Calculated properties

SrIn2 (space group P63/mmc), electrons / HSE06 with spin–orbit coupling / Seebeck coefficient at 900 K and a carrier concentration of 1e+18 cm⁻³ -52 μV/K / Seebeck coefficient at 900 K and a carrier concentration of 1e+19 cm⁻³ -53 μV/K / Seebeck coefficient at 900 K and a carrier concentration of 1e+20 cm⁻³ -61 μV/K / Seebeck coefficient at 900 K and a carrier concentration of 1e+21 cm⁻³ -72 μV/K
orthorhombic Al4CaSrO8 (space group Imm2, no. 44) / r2SCAN meta-GGA / magnitude of the Ca quadrupole coupling constant 2.43 MHz / highest ν_NQR(Ca) 0.497 MHz / electric field gradient (EFG) V_zz at aluminum nuclei -0.78 ×10²¹ V/m² / quadrupole asymmetry parameter for aluminum 0.61 / magnitude of the Al quadrupole coupling constant 2.75 MHz / highest ν_NQR(Al) 0.776 MHz
rhombohedral MoMg3O6 (space group R3, no. 146) / r2SCAN meta-GGA / piezoelectric stress coefficient e_33 maximized over crystal orientation 1.58 C/m2 / piezoelectric coefficient d_33 maximized over crystal orientation 10.2 pC/N / maximum shear piezoelectric coefficient d 19.4 pC/N / absolute value of the hydrostatic piezoelectric charge coefficient 5.3 pC/N / maximum longitudinal piezoelectric voltage coefficient g_33* 59.9 mV m/N / largest squared thickness coupling factor 6.2 %
CaGe2, (11-20) film, about 10 Å thick, with Sr for the outermost Ca / DFT (PBEsol) / workfunction 3.1 eV
tetragonal CdKAs (space group P4/nmm, no. 129) / r2SCAN meta-GGA / atomic volume 28 Å³/atom
fcc Au(111) on orthorhombic GeS(001), lattice match 4 / r²SCAN+rVV10 / shortest interatomic distance across the interface 2.46 Å / interface dipole (ID) 0.734 eV
Hf2InB (space group P63/mmc) / r2SCAN meta-GGA / atomic volume 19 Å³/atom
orthorhombic SnSc5 (space group Cmmm, no. 65) / r2SCAN meta-GGA / magnetic moment 0.5 μB/atom
orthorhombic KH3Se2O6 (space group Pbcn, no. 60) / SCAN / ΔH_f -1.1 eV per atom [expt.: formation enthalpy -1329.1 kJ/mol (polycrystal, 298.15 K, solution calorimetry)]
Hf2(CN2)N2 (space group P-3m1) / r²SCAN with spin–orbit coupling / valence-band spin splitting 0.00 meV / valence-band spin-splitting coefficient α 0.00 eV Å / conduction-electron spin splitting 0.00 meV / conduction-band spin-splitting constant α 0.00 eV Å
orthorhombic PtPdSr6Ba4 (space group Pmmm, no. 47), superlattice with 1/1 periodicity / MS-PBEl / density of states within about 0.4 eV of the Fermi energy 0.999 states/eV per atom
orthorhombic Pd2Ca2Ge3 (space group Cmcm, no. 63) / r2SCAN meta-GGA / unscreened Drude plasma energy 3.05 eV / minimum unscreened ħω_p over polarizations 2.23 eV / energy of the lowest-lying plasmon 13.83 eV / solar absorptance of an opaque sample 52 % / daylight transmission at 10 nm thickness 31 % / bandwidth of hyperbolic dispersion 0.00 eV
tetragonal Al3InP2As2 (space group P-4m2, no. 115) / HSE06 hybrid DFT / calculated VBM–CBM gap 2.0 eV
monoclinic PaLiBr4 (space group C2/m, no. 12) / r²SCAN+rVV10 / hole effective mass along b 1.4 m_e
rhombohedral LiNaGeTeO6 (space group R3, no. 146), +2% (0001) biaxial strain, out-of-plane dimension fixed / G0W0+BSE / electron–hole binding energy of the lowest direct excitonic state 1.185 eV / spectral position of the lowest-energy bright exciton 5.242 eV / refractive index at 589 nm including excitonic effects 1.817
monoclinic RuRhS4 (space group P21/c, no. 14), (010) surface plane, 2 S termination above RhRu / r2SCAN meta-GGA / isotropic part of the surface stress tensor (positive for tension) 2.3 N/m
orthorhombic GeS(100) on tetragonal LuPO4(100) / r²SCAN+rVV10 / work of separation (WoS) 0.335 J/m2 / shortest interatomic distance across the interface 2.62 Å / interface dipole (ID) 0.0464 eV
orthorhombic BiO4N (space group Aem2, no. 39) / r²SCAN+rVV10 and r²SCAN / electron–LO-phonon coupling constant α_e 3.29 / electron-polaron binding energy E_b 163 meV / m*_pol (electron) 2.1 m_e / average energy of the polar longitudinal-optic modes 48 meV
cubic AlRe6Ge (space group Pm-3, no. 200) / r²SCAN+rVV10 / ΔH_f 0.2 eV per atom
tetragonal VAlAsO6 (space group P42nm, no. 102) / r²SCAN+U / electric field gradient (EFG) V_zz at aluminum nuclei -0.50 ×10²¹ V/m² / quadrupole asymmetry parameter for aluminum 0.55 / magnitude of the Al quadrupole coupling constant 1.78 MHz / highest ν_NQR(Al) 0.508 MHz / electric field gradient (EFG) V_zz at vanadium nuclei 9.49 ×10²¹ V/m² / quadrupole asymmetry parameter for vanadium 0.24
hexagonal CdO (space group P63mc, no. 186), electrons / r²SCAN with spin–orbit coupling (remark: The undoped crystal's own electrons and holes change the coefficient by 10 μV/K or more up to 10¹⁸ per cm³ at 300 K, up to 10¹⁹ at 600 K and up to 10¹⁹ at 900 K, and the second set's often at heavier doping and lower temperature too. Those values hang on the gap, and on giving electrons and holes the same relaxation time. r2SCAN usually makes a gap too narrow) / Seebeck coefficient at 600 K and a carrier concentration of 1e+18 cm⁻³ -106 μV/K / Seebeck coefficient at 600 K and a carrier concentration of 1e+19 cm⁻³ -101 μV/K
La2Mo3O12 (space group C2/c), at 300 K / r2SCAN meta-GGA / a-axis phonon thermal conductivity κ_ph 1.7 W/(m·K) / b-axis lattice thermal conductivity 1.3 W/(m·K) / lattice thermal conductivity along the c axis 1.3 W/(m·K)
triclinic V2Ca2O7 (space group P-1, no. 2), electrons / HSE06 with spin–orbit coupling (remark: The electrons are so heavy that they may hop rather than move in bands, which the calculation assumes) / Seebeck coefficient at 300 K and a carrier concentration of 1e+18 cm⁻³ -821 μV/K / Seebeck coefficient at 300 K and a carrier concentration of 1e+19 cm⁻³ -623 μV/K / Seebeck coefficient at 300 K and a carrier concentration of 1e+20 cm⁻³ -424 μV/K / Seebeck coefficient at 300 K and a carrier concentration of 1e+21 cm⁻³ -226 μV/K
rhombohedral KZn2BO3Cl2 (space group R32, no. 155), Be-on-B substitution (Be_B) / r²SCAN with HSE06 band edges (remark: further charges may be stable) / zero-phonon line (ZPL) for electron capture at q = 0 3.50 eV / structural relaxation energy after a defect of charge 0 captures an electron 0.96 eV / ⟨ħω⟩ (e⁻ capture, initial q = 0) 76 meV / classical electron capture barrier for charge state 0 1.67 eV / luminescence band maximum for radiative capture of an electron by the defect with charge 0 2.54 eV / luminescence band width at 300 K for capture of an electron by the defect with charge 0 0.67 eV